Calculated properties

- VNbO4 [I-4m2]: PET-OMat-S (machine-learned potential) unit-cell volume 155.0 Å³, number of atoms in the cell 12
- rhombohedral Ti8C5 [R-3m]: DFT-r2SCAN cell volume V (hexagonal axes, 39 atoms) 482.0 Å³
- hexagonal NbMoN2 [P-6m2]: MACE-MPA-0 (machine-learned potential) unit-cell volume 41.79 Å³, number of atoms in the cell 4
- cubic Cr2Ir [Fd-3m]: TM conventional cell volume (Z = 8) 288.5 Å³
- FePt3 [I4/mmm]: HSE12s (remark: doubtful) volume of the unit cell (8 atoms) 118.2 Å³
- monoclinic LiLuW2O8 [P2/c]: DFT-r2SCAN volume of the unit cell 285.1 Å³, number of formula units Z 2
- Ta2MnRu [P4/mmm]: DFT-r2SCAN volume of the conventional unit cell 59.52 Å³, number of formula units Z 1
- HfPtS2Se2 [Cm]: rVV10 cell volume 271.2 Å³, number of atoms in the cell 12
- HgSe [P3221]: DFT-PBEsol unit cell volume (6 atoms) 151.9 Å³, volume per atom 25.31 Å³
- triclinic AgAlFBr3 [P1]: DFT-r2SCAN conventional cell volume 173.0 Å³, number of atoms in the cell 6
- Hf3S [P6322]: DFT-r2SCAN unit cell volume 165.4 Å³, number of atoms in the cell 8, volume per atom 20.67 Å³
- cubic ScIr3C [Pm-3m]: DFT-r2SCAN conventional cell volume (Z = 1) 69.35 Å³
- orthorhombic Ga3AlP3Sb [Pmm2]: GFN1-xTB (tight binding) unit cell volume 187.2 Å³, number of formula units Z 1
- α-quartz GeO2 [P3121]: r2SCAN+D4 volume of the conventional unit cell 119.9 Å³, number of formula units Z 3
- alpha-SnO [P4/nmm]: BEEF-vdW unit cell volume 79.68 Å³, number of atoms in the cell 4, volume per atom 19.92 Å³
- orthorhombic BaSrAu4 [Immm]: PET-OMat-S (machine-learned potential) unit cell volume 335.6 Å³, number of formula units Z 2
- Rh2Cu3 [R-3m]: DFT (LDA) (remark: doubtful) cell volume (hexagonal axes, Z = 3) 191.8 Å³
- orthorhombic Ga6N2As3Sb [Pmm2]: AM05 unit cell volume (Z = 1) 232.6 Å³
- RbLiScF5 [C2/c]: DFT-r2SCAN conventional cell volume (32 atoms) 505.0 Å³, volume per atom 15.78 Å³
- W3Mo2 [C2/m]: EAM (force field) unit cell volume (10 atoms) 158.7 Å³
- monoclinic U2TiC2 [C2/m]: DFT-r2SCAN cell volume (Z = 4) 272.6 Å³, volume per atom 13.63 Å³
- tetragonal BaSe2 (barium diselenide) [I4/mmm]: PBE+D3 unit cell volume 198.4 Å³, number of atoms in the cell 6, volume per atom 33.06 Å³
- trigonal Hf3VS8 [P-3m1]: rVV10 unit cell volume 259.0 Å³, number of atoms in the cell 12
- cubic HgBr (mercurous bromide) [Fm-3m]: rev-vdW-DF2 cell volume V 232.9 Å³, number of atoms in the cell 8, volume per atom 29.11 Å³
- monoclinic LiPdBr6 [C2/m]: r2SCAN+rVV10 unit cell volume 524.5 Å³, number of atoms in the cell 16
- cubic Ta4Ni3Zn [Fm-3m]: DFT-r2SCAN volume of the conventional unit cell 1056 Å³, number of formula units Z 8
- ZrTi5N6 [C2/m]: SCAN unit cell volume 238.7 Å³, number of atoms in the cell 24, volume per atom 9.947 Å³
- tetragonal HfNb2N [P4/nmm]: PET-OMAD-S (machine-learned potential) unit cell volume (8 atoms) 117.6 Å³
- orthorhombic AgSn5 [Cmmm]: PET-OMat-S (machine-learned potential) cell volume V (Z = 2) 313.8 Å³
- cubic Cd3HgSe4 [Pm-3m]: DFT-r2SCAN unit cell volume 185.2 Å³, number of formula units Z 1
- Rh2Si [Fm-3m]: DFT-r2SCAN unit cell volume 172.9 Å³, number of formula units Z 4
- rhombohedral MoTaSi2 [R-3m]: DFT-PBE unit cell volume (hexagonal axes, Z = 3) 196.5 Å³